Computed values

| Compound | Space group | Theory | Remark | Result |
|---|---|---|---|---|
| Cu2Al2Se3Te | C2 | DFT-r2SCAN | - | volume of the unit cell 367.7 Å³; number of formula units Z 2 |
| O4SZn | I-4 | DFT-r2SCAN | - | volume of the unit cell 179.4 Å³; number of atoms in the cell 12 |
| AsMnPt5 | P4/mmm | DFT-r2SCAN | - | volume of the unit cell (Z = 1) 110.7 Å³ |
| CsRbW4N12 | F-43m | PET-OMAD-S (machine-learned potential) | - | volume of the unit cell (72 atoms) 1169 Å³ |
| BaLaNbO5 | P212121 | DFT-r2SCAN | - | volume of the unit cell (Z = 4) 472.0 Å³ |
| TaMoC2 | P4/mmm | DFT-r2SCAN | - | volume of the unit cell (4 atoms) 43.14 Å³; volume per atom 10.79 Å³ |
| InO4Sr2 | I4/mmm | AM05 | - | volume of the unit cell (14 atoms) 215.5 Å³ |
| AuSr2Zn | Amm2 | vdW-DF2 | doubtful: it relaxed to a cell whose proportions differ from the given one's by over 8% | volume of the unit cell 262.2 Å³; number of formula units Z 2 |
| Al2PSb | Ama2 | DFT-HSE06 | - | volume of the unit cell 785.7 Å³; number of formula units Z 8 |
| C3GeSi6 | Cm | GFN1-xTB (tight binding) | - | volume of the unit cell (Z = 2) 308.3 Å³; volume per atom 15.41 Å³ |
| Sc2Mo2Ge2C | C2/m | DFT-r2SCAN | - | volume of the unit cell 230.6 Å³; number of atoms in the cell 14 |
| O3ScY | R32 | AM05 | - | volume of the unit cell (hexagonal axes, Z = 6) 388.3 Å³ |
| Fe4ReTi | F-43m | PET-OMat-S (machine-learned potential) | - | volume of the unit cell 293.7 Å³; number of formula units Z 4; volume per atom 12.24 Å³ |
| UB12 | Fm-3m | DFT-HSE06 | - | volume of the unit cell 405.0 Å³; number of atoms in the cell 52 |
| AgBr6Cs2Cu | I4/mmm | DFT-r2SCAN | - | volume of the unit cell 642.5 Å³; number of atoms in the cell 20 |
| MoTa4 | I4/m | DFT-r2SCAN | - | volume of the unit cell (10 atoms) 175.3 Å³ |